Simulation summary

Crystal & Space group & Method & Energy relative to the Pm order [meV/atom] \\
\hline
triclinic Ba$_{2}$SrCaSe$_{3}$S & P1 & HSE & 2.419 \\